Hf3ZrNi4Ga2Sb2 (C2, no. 5); hybrid DFT (HSE06); cell volume: 421.8 Å³; number of atoms in the cell: 24
zirconium selenide ZrSe2 (P4_2/nmc, no. 137); AM05; cell volume: 139.9 Å³; number of atoms in the cell: 6; volume per atom: 23.32 Å³
Sn3Si7 (R3m); DFT (r2SCAN); cell volume (hexagonal axes): 727.3 Å³; number of formula units Z: 3
OsAsSe (P2_1/c, no. 14); DFT (r2SCAN); cell volume: 214.0 Å³; number of atoms in the cell: 12; volume per atom: 17.83 Å³
MnBeAs (Pnma); r2SCAN+rVV10; cell volume (12 atoms): 163.2 Å³
lead bismuth hafnium oxide PbBi2HfO6 (R3, no. 146); DFT (LDA); cell volume (hexagonal axes): 459.0 Å³; number of formula units Z: 3; volume per atom: 15.30 Å³
Cs2Hg3Ge2S8 (P-1, no. 2); DFT-PBEsol; cell volume (15 atoms): 416.3 Å³
titanium niobium platinum boride Ti5Nb4Pt6B18 (P-6m2, no. 187); DFT (r2SCAN); cell volume: 342.9 Å³; number of atoms in the cell: 33